## PuZr2F11 (space group Ibam, orthorhombic)
DFT-r2SCAN results
volume of the conventional unit cell: 866.9 Å³
number of formula units Z: 4

## ordered MgS0.2Se0.8 (space group Immm, orthorhombic)
DFT-PBEsol results
cell volume: 393.2 Å³
number of atoms in the cell: 20
volume per atom: 19.66 Å³

## MgMn(OH)6 (space group R3, rhombohedral)
r2SCAN+rVV10 results
conventional cell volume (hexagonal axes, Z = 3): 307.4 Å³

## ZrTiSi2O8 (space group I-4m2)
vdW-DF-cx results
unit-cell volume (24 atoms): 249.8 Å³

## gray antimony (Sb)
PET-OMat-S (machine-learned potential) results
unit-cell volume (hexagonal axes, 6 atoms): 192.2 Å³

## CsRbAg2Br6 (space group I-4m2, tetragonal)
DFT-r2SCAN results
remark: doubtful: the cells may differ in a second way, such as a distortion that only some of them made, so their differences needn't come from the stated change
conventional cell volume: 636.2 Å³
number of formula units Z: 2
volume per atom: 31.81 Å³

## CsMgFeF6 (space group Imma, orthorhombic)
r2SCAN+U results
volume of the unit cell: 555.1 Å³
number of formula units Z: 4

## Ti9Si2C8 (space group P6_3/mmc, hexagonal)
DFT-r2SCAN results
unit-cell volume (38 atoms): 422.6 Å³

## Pd2PtSn4 (space group C2/m, monoclinic)
SG4 results
unit-cell volume: 282.4 Å³
number of atoms in the cell: 14

## Bi2Sn2Te5 (space group P-3m1)
r2SCAN+rVV10 results
unit cell volume (9 atoms): 301.9 Å³

## beta-As2Te3 (space group R-3m, rhombohedral)
r2SCAN+D4 results
unit cell volume (hexagonal axes, 15 atoms): 428.0 Å³

## SmCr4Ge2 (space group I4/mcm, tetragonal)
DFT-PBE results
unit cell volume: 458.9 Å³
number of atoms in the cell: 28
volume per atom: 16.39 Å³

## KCdPS4 (space group I-4)
SevenNet-0 (machine-learned potential) results
cell volume: 424.7 Å³
number of atoms in the cell: 14

## Y5ZrPt6 (space group Immm, orthorhombic)
DFT-r2SCAN results
cell volume (Z = 2): 499.4 Å³

## Cu24AsSe11 (space group P1, triclinic)
DFT-r2SCAN results
conventional cell volume (36 atoms): 600.1 Å³
volume per atom: 16.67 Å³

## ZrReS2Te2 (space group P-6m2, hexagonal)
r2SCAN+D3(BJ) results
unit cell volume: 137.3 Å³
number of atoms in the cell: 6
volume per atom: 22.89 Å³

## B19 WIr (space group Pmma, orthorhombic)
PET-MAD-S 1.6 (machine-learned potential) results
unit cell volume (Z = 2): 59.72 Å³
volume per atom: 14.93 Å³

## rhombohedral perovskite LaAlO3
r2SCAN+rVV10 results
volume of the unit cell (hexagonal axes): 324.3 Å³
number of formula units Z: 6
volume per atom: 10.81 Å³

## Sc4AgAl3 (space group I4/mmm, tetragonal)
DFT-r2SCAN results
cell volume: 313.8 Å³
number of formula units Z: 2
volume per atom: 19.61 Å³

## NbTiAl10 (space group R-3, rhombohedral)
DFT-r2SCAN results
cell volume V (hexagonal axes): 574.3 Å³
number of formula units Z: 3

## GaS (space group R3m, rhombohedral)
PET-OMAD-S+D3(BJ) (machine-learned potential) results
conventional cell volume (hexagonal axes): 241.9 Å³
number of atoms in the cell: 12
volume per atom: 20.16 Å³

## In3Se4 (space group Fd-3m, cubic)
r2SCAN+rVV10 results
cell volume: 1525 Å³
number of formula units Z: 8
volume per atom: 27.23 Å³

## Hf2N2S (space group Immm, orthorhombic)
DFT-r2SCAN results
volume of the conventional unit cell: 164.4 Å³
number of atoms in the cell: 10
volume per atom: 16.44 Å³

## Ti4Nb2CN5 (space group C2/m, monoclinic)
DFT-r2SCAN results
unit cell volume (Z = 2): 240.4 Å³

## TlInSb2 (space group P4/mmm, tetragonal)
DFT-PBEsol results
volume of the conventional unit cell (4 atoms): 110.9 Å³

## MoTaAs3 (space group C2/m, monoclinic)
DFT-PBE results
unit cell volume (20 atoms): 366.5 Å³
volume per atom: 18.32 Å³

## EuBi2O6 (space group P-31m)
DFT-r2SCAN results
unit cell volume: 138.5 Å³
number of atoms in the cell: 9
volume per atom: 15.39 Å³

## MgInSiSe3 (space group P-31m, trigonal)
r2SCAN+rVV10 results
volume of the unit cell: 309.8 Å³
number of atoms in the cell: 12

## GdNi4In (space group F-43m)
SevenNet-0 (machine-learned potential) results
unit-cell volume (24 atoms): 352.9 Å³
volume per atom: 14.71 Å³

## C8H6O2 (space group P2_1/c, monoclinic)
HSE06+D3(BJ) results
remark: doubtful: the cell may not be fully relaxed
unit cell volume (32 atoms): 328.9 Å³
volume per atom: 10.28 Å³

## Sc3PS3 (space group Pm-3m)
r2SCAN+rVV10 results
cell volume: 139.6 Å³
number of formula units Z: 1

## Ga2SeS2 (space group Cm, monoclinic)
DFT-HSE06 results
cell volume (Z = 4): 514.1 Å³